## wurtzite-derived Zn3WN4
r²SCAN results
density: 7.43 g/cm³
formation energy with respect to competing phases: -188 meV per atom
crystal binding energy relative to isolated atoms: 4.36 eV per atom

## TiGeO3 in I4/m, No. 87
HSE results
theoretical minimum vertical gap between the valence and conduction bands: 2.69 eV
bandgap calculated with spin–orbit coupling (SOC): 2.69 eV

## MgMoN2 in P63/mmc, interstitial H
DD-RSH-CAM results
remark: further charges may be stable
charge-state transition level (+/0) referenced to the VBM: 0.89 eV
charge-state transition level (+/0) under the CBM: 0.37 eV

## Ca4SeS3 in P2/c, No. 13
r²SCAN results
K0: 59 GPa

## CdIn4As4S in R3m, No. 160
r²SCAN+SOC results
remark: The undoped crystal's own electrons and holes change the coefficient by 10 μV/K or more up to 10¹⁸ per cm³ at 300 K, up to 10¹⁹ at 600 K and up to 10²⁰ at 900 K, and the second set's often at heavier doping and lower temperature too. Those values, of which some even have their sign reversed, hang on the gap, and on giving electrons and holes the same relaxation time. r2SCAN usually makes a gap too narrow. HSE06 gives these bands a gap of 0.39 eV
undoped thermopower S at 300 K with relaxation time inversely proportional to the DOS: -143 uV/K
undoped thermopower S at 600 K with relaxation time inversely proportional to the DOS: -84 uV/K
undoped thermopower S at 900 K with relaxation time inversely proportional to the DOS: -66 uV/K

## ZrV2Al5 in I4/mmm, No. 139
r²SCAN results
K0: 103 GPa

## SrPtAuSn2 in P4/nmm
r²SCAN results
average QTAIM charge of Sr: 1.44 e
average QTAIM charge of Pt: -1.45 e
average QTAIM charge of Au: -0.88 e
average QTAIM charge of Sn: 0.44 e

## FeB-type YPt
r²SCAN results
density: 10.69 g/cm³
formation energy with respect to competing phases: -95 meV per atom
crystal binding energy relative to isolated atoms: 6.25 eV per atom
DOS at the Fermi level: 0.57 per eV per atom

## BSe (boron monoselenide) in P-3m1, No. 164, two-dimensional structure, 3 layers
LDA results
cleavage energy Ecl: 0.12 J/m2

## C7H7IN2O in P-1, No. 2
rVV10 results
K0: 13 GPa

## hexagonal zirconium monoxide in P-62m, No. 189, p-type carriers
r²SCAN+SOC results
remark: The undoped crystal's own electrons and holes change the coefficient by 10 μV/K or more up to 10²⁰ per cm³ at 300 K, up to 10²¹ at 600 K and up to 10²¹ at 900 K, and the second set's often at heavier doping and lower temperature too. Those values hang on the overlap, and on giving electrons and holes the same relaxation time. r2SCAN can close a real gap. HSE06 gives these bands no gap
maximum power factor divided by relaxation time at 300 K: 2.1 ×10¹⁰ W/(m K² s)
maximum power factor divided by relaxation time at 600 K: 7.8 ×10¹⁰ W/(m K² s)
maximum power factor divided by relaxation time at 900 K: 16 ×10¹⁰ W/(m K² s)

## Ta3Ru4Zn in Pmmm
r²SCAN results
reflectivity (450 nm): 57 %
reflectivity (550 nm): 53 %
reflectivity (633 nm): 54 %
reflectivity (650 nm): 54 %

## Sr2Al2SiO7 in P2_1, No. 4
r²SCAN results
B/G: 1.87
longitudinal speed of sound: 6.92 km s⁻¹
transverse elastic wave velocity vt: 3.87 km s⁻¹
mean acoustic wave velocity: 4.30 km s⁻¹
Debye characteristic temperature: 538 K
minimum lattice thermal conductivity κ_min: 1.4 W/(m K)

## Ca2Zr3C2O3 in R-3m
r²SCAN results
density: 5.38 g/cm³
formation energy with respect to competing phases: 12 meV per atom
crystal binding energy relative to isolated atoms: 6.79 eV per atom
DOS at the Fermi level: 0.13 per eV per atom

## CsK2Ag3Sb2 in R-3m
r²SCAN+rVV10 results
electron density-of-states effective mass: 0.30 m_e
300 K effective density of conduction-band states NC: 4.2e+18 cm^-3
energy offset of the second conduction band from the first: 0.81 eV
hole mass: 0.68 m_e
density-of-states mass md* for holes: 2.6 m_e
NV (300 K): 1.1e+20 cm^-3

## MgNi2Ir in Cmmm, No. 65
r²SCAN results
ρλ along the worst axis: 9.01 ×10⁻¹⁶ Ω m²